DFT results

[DFT (r2SCAN)] Rb2ZnNp3O12 [C2/m]: magnetic moment per atom = 0.00 Bohr magnetons per atom
[DFT (r2SCAN)] Sc₈FeGa₃ [P6₃mc]: magnetic moment per atom = 0.04 Bohr magnetons per atom
[r2SCAN+rVV10] Zn₃InBi₃ [P1̄]: magnetic moment per atom = 0.00 Bohr magnetons per atom
[DFT (r2SCAN)] Wadsley–Roth Nb₉VO₂₅: magnetic moment per atom = 0.00 Bohr magnetons per atom
[DFT (r2SCAN)] Mn₂AgSnTe₄ [I4̄2m], at the lattice parameters of Mn₂AgSnSe₄ (remark: doubtful): magnetic moment per atom = 0.00 Bohr magnetons per atom
[DFT (r2SCAN)] BaLa3Al2 [Pmc21]: magnetic moment per atom = 0.00 Bohr magnetons per atom
[r2SCAN+rVV10] Ba7Tl3O2 [Cmmm]: magnetic moment per atom = 0.05 Bohr magnetons per atom
[r2SCAN+rVV10] Rb₂SrNpTe₄ [P2/m]: magnetic moment per atom = 0.00 Bohr magnetons per atom
[DFT (r2SCAN)] MnPb4 [Fmmm] (remark: not the ground state): magnetic moment per atom = 0.00 Bohr magnetons per atom
[r2SCAN+rVV10] LaGdH₂I₄ [P6̄m2]: magnetic moment per atom = 0.00 Bohr magnetons per atom
[DFT (r2SCAN)] La₆NiIn₂ [P6̄2m]: magnetic moment per atom = 0.10 Bohr magnetons per atom
[DFT (r2SCAN)] GdHf₃Ti₇AsO₂₄ [P1] (remark: the magnetic order is undecided): magnetic moment per atom = 0.19 Bohr magnetons per atom
[DFT (r2SCAN)] BaCdPF [P4/nmm]: magnetic moment per atom = 0.00 Bohr magnetons per atom
[DFT-PBEsol] Ni2PtPd [P4/mmm]: magnetic moment per atom = 0.52 Bohr magnetons per atom
[DFT (r2SCAN)] Ba8Y3Pt4O18 [Pm-3m]: magnetic moment per atom = 0.03 Bohr magnetons per atom
[r2SCAN+U] KBaPuO₄ [I4mm]: magnetic moment per atom = 0.00 Bohr magnetons per atom
[DFT (r2SCAN)] GeIrO₄ [Cmmm]: magnetic moment per atom = 0.00 Bohr magnetons per atom
[DFT (r2SCAN)] V₂CrGa [P4₂/mmc]: magnetic moment per atom = 0.00 Bohr magnetons per atom
[DFT-PBEsol] Sr₂MnSO₆ [Fm3̄m] (remark: not the ground state): magnetic moment per atom = 0.50 Bohr magnetons per atom
[DFT (r2SCAN)] CoRh3As4 [Pm]: magnetic moment per atom = 0.15 Bohr magnetons per atom
[DFT (r2SCAN)] KBaHg6 [P-6m2]: magnetic moment per atom = 0.00 Bohr magnetons per atom
[PBEsol+SOC] PbMoF₆ [P312]: magnetic moment per atom = 0.25 Bohr magnetons per atom
[DFT (r2SCAN)] La₂Mg₄FePt [Amm2]: magnetic moment per atom = 0.27 Bohr magnetons per atom
[DFT (r2SCAN)] B2 ScIr [Pm-3m]: magnetic moment per atom = 0.00 Bohr magnetons per atom
[r2SCAN+U] CuMgF₄ [I4/mcm]: magnetic moment per atom = 0.00 Bohr magnetons per atom
[DFT (r2SCAN)] TaCrAlC [P63mc]: magnetic moment per atom = 0.00 Bohr magnetons per atom
[DFT (r2SCAN)] YScZr₂Sb₂ [I4mm]: magnetic moment per atom = 0.11 Bohr magnetons per atom
[DFT (r2SCAN)] SrV2O4Se2 [P1] (remark: the magnetic order is undecided): magnetic moment per atom = 0.33 Bohr magnetons per atom
[DFT (r2SCAN)] MnCu₃In₄ [I4/mmm] (remark: doubtful): magnetic moment per atom = 0.38 Bohr magnetons per atom
[DFT (r2SCAN)] Fe6ZnGe [P-6m2]: magnetic moment per atom = 1.89 Bohr magnetons per atom
[DFT (r2SCAN)] Ba₆ZrO₈ [I4/mmm]: magnetic moment per atom = 0.00 Bohr magnetons per atom
[r2SCAN+rVV10] C₂₂H₃₂MnN₁₂O₁₀ [P1̄]: magnetic moment per atom = 0.06 Bohr magnetons per atom